Simulation summary

Formula	Space group	Functional	Result
Fe2O(CO3)2	P2_1/c, #14	r2SCAN+U	total spin moment 0.00 μB/formula unit
ThRhCd2	Fm-3m, #225	r2SCAN	magnetic moment 0.00 μB/formula unit
Sc2ZrN3	I4/mmm	r2SCAN	magnetic moment per formula unit 0.00 μB
Ge4Se9	Pca2_1, #29	r2SCAN+rVV10	magnetic moment per formula unit 0.00 μB